Computed values

Compound	Symmetry	Method	Nearest neighbours (Fr–Cl) [Å]	Nearest neighbours (Fr–Au) [Å]
orthorhombic Fr3AuCl2	Immm	r²SCAN+rVV10	3.52	3.55